Calculated properties

Ag2 In4 Mg5 in Pbam, no. 55
functional: r²SCAN
worst-axis ρ0λ: 18.0 ×10⁻¹⁶ Ω m²

Co2 La4 Ni5 in P2/m, no. 10
functional: r²SCAN
worst-axis ρ0λ: 44.5 ×10⁻¹⁶ Ω m²

Ag5 Au1 Ga2 in Immm, no. 71
functional: r²SCAN
worst-axis ρ0λ: 11.9 ×10⁻¹⁶ Ω m²

O1 Si2 Sr2 Y2 in I4/mmm, no. 139
functional: r²SCAN
worst-axis ρ0λ: 399 ×10⁻¹⁶ Ω m²

Sr2CaAu4Sn3 in P-4m2
functional: r²SCAN
worst-axis ρ0λ: 19.6 ×10⁻¹⁶ Ω m²

B2 Fe1 Ta2 in Cmmm, no. 65
functional: r²SCAN
worst-axis ρ0λ: 40.4 ×10⁻¹⁶ Ω m²

ordered Mg₀.₂Zn₀.₈Cu in P4/mmm, no. 123
functional: r²SCAN
worst-axis ρ0λ: 9.74 ×10⁻¹⁶ Ω m²

Mg1 Nb5 O8 in P4/m, no. 83
functional: r²SCAN
worst-axis ρ0λ: 42.1 ×10⁻¹⁶ Ω m²

Al1 Nb12 Zn3 in Pmmm, no. 47
functional: r²SCAN
worst-axis ρ0λ: 13.5 ×10⁻¹⁶ Ω m²

Mg2CuAu8 in Immm
functional: r²SCAN
worst-axis ρ0λ: 15.6 ×10⁻¹⁶ Ω m²

Al2 Hf3 Nb3 in Pmmm, no. 47
functional: r²SCAN
worst-axis ρ0λ: 19.5 ×10⁻¹⁶ Ω m²

Ag1 Ga1 Sr2 in P2₁/m, no. 11
functional: r²SCAN
worst-axis ρ0λ: 77.8 ×10⁻¹⁶ Ω m²